Computed values

| formula | space group | theory | band gap calculated with HISS [eV] |
|---|---|---|---|
| ScAl14N15 | Cmc21 | HISS | 5.03 |